[PET-OMat-S (machine-learned potential)] MgSe₂ (space group I4/mcm): cell volume V = 257.1 Å³, number of atoms in the cell = 12
[r2SCAN] GeNb₂O₅ (space group P1): conventional cell volume = 1192 Å³, number of atoms in the cell = 80, volume per atom = 14.90 Å³